BiTeCl (P63mc) by PET-MAD-S 1.6+D3(BJ) (machine-learned potential) -> unit cell volume 196.9 Å³, number of formula units Z 2, volume per atom 32.81 Å³
CaY2O4 (Fd-3m) by LDA -> volume of the conventional unit cell (Z = 8) 845.1 Å³